* RbSc3F10 (Pmma), (001) surface, ending in half a plane of Sc over Rb: r2SCAN meta-GGA displacement of surface scandium atoms away from the middle of the slab -1.25 Å